First-principles data

Within r²SCAN+U, trigonal MgSnVF6 (space group P-31c) is found to have a percent change in lattice parameter a per 1% change in volume of 0.16 and a percent change in lattice parameter c per 1% change in volume of 0.69.